Computed values

Task: estimate the r2SCAN meta-GGA result for intermetallic Ti2NbBi (No. 123).
Answer: mean atomic volume 18.9 A^3/atom